- Cu1 Mg1 Pt1 Sb1 (space group No. 216): N12 cell volume 263.5 Å³, number of formula units Z 4
- Mg2NbPb (space group C2/m): HISS unit-cell volume (Z = 2) 160.7 Å³